DFT results

Within r²SCAN+rVV10, a (110)-oriented orthorhombic SnAg₂Te₂S surface [Cmc2₁, No. 36] (outermost layer SnTeS, subsurface Ag) is found to have an isotropic part of the surface stress tensor (positive for tension) of 0.1 N/m.
a (100)-oriented cubic PdSb₂ surface [Pa-3, No. 205] (outermost layer Sb, subsurface Pd) was studied in DFT (r2SCAN), where its isotropic part of the surface stress tensor (positive for tension) equals -2.0 N/m.
Within r²SCAN+rVV10, a (110)-oriented tetragonal C₄H₆AgN₃ surface [I-42d, No. 122] (outermost layer H, subsurface H, a half-occupied layer of C, H, N, C, H, CN, a half-occupied layer of C, NH, AgH and H) is found to have an isotropic part of the surface stress tensor (positive for tension) of 0.1 N/m.
Within DFT (r2SCAN), a (111)-oriented cubic InAg₂Mg surface [Fm-3m, No. 225] (outermost layer a half-occupied layer of In, subsurface Ag) is found to have an isotropic part of the surface stress tensor (positive for tension) of 1.3 N/m.
The (100) surface of SrPtAl2 [Cmcm] (ending in SrPtAl2 over SrPtAl2) was studied in DFT (r2SCAN), where its isotropic part of the surface stress tensor (positive for tension) equals 0.7 N/m.
a (001)-oriented orthorhombic VK₂O₂F₃ surface [Pnma, No. 62] (outermost layer K, subsurface F) was studied in DFT (r2SCAN), where its isotropic part of the surface stress tensor (positive for tension) equals 0.0 N/m.
a (111)-oriented monoclinic Zn₂Sr₂As₃ surface [C2/m, No. 12] (outermost layer Sr, subsurface Zn) was studied in DFT (r2SCAN), where its isotropic part of the surface stress tensor (positive for tension) equals 0.2 N/m.
Within DFT (r2SCAN), a (10-10)-oriented hexagonal La₅Si₃O₁₃ surface [P6₃/m, No. 176] (outermost layer a half-occupied layer of O, subsurface La) is found to have an isotropic part of the surface stress tensor (positive for tension) of 1.3 N/m.
a (010)-oriented orthorhombic Y₄GaCBi surface [Cmcm, No. 63] (outermost layer Y, subsurface Y and Bi) was studied in DFT (r2SCAN), where its isotropic part of the surface stress tensor (positive for tension) equals 0.5 N/m.
Within DFT (r2SCAN), a (101)-oriented tetragonal RhTi₅Sb₂ surface [I4/mcm, No. 140] (outermost layer a half-occupied layer of TiRh, subsurface Ti) is found to have an isotropic part of the surface stress tensor (positive for tension) of 0.3 N/m.
Within DFT (r2SCAN), a (110)-oriented cubic Bi₂Mg₆PN surface [Fm-3m, No. 225] (outermost layer 2 Mg, subsurface Mg₂Bi₂PN) is found to have an isotropic part of the surface stress tensor (positive for tension) of 0.4 N/m.
Within DFT (r2SCAN), the (100) surface of Y6Mg5Bi [Immm] (ending in Y6Mg5Bi over Y6Mg5Bi) is found to have an isotropic part of the surface stress tensor (positive for tension) of 0.5 N/m.